Tl2WO4 [P-3m1] / DFT (r2SCAN) / unit cell volume (Z = 2) 280.0 Å³
Ta3IrGa5 [P-62m] / DFT-LDA / unit cell volume 137.2 Å³ / number of formula units Z 1 / volume per atom 15.25 Å³